First-principles data

| crystal | space group | case | functional | remark | formation energy [eV] |
|---|---|---|---|---|---|
| Zr2TiAu | P4/mmm | neutral Ti vacancy, 32-atom cell, from the pure elements | HSE | doubtful: it includes the strain energy of another functional's geometry | 2.7 |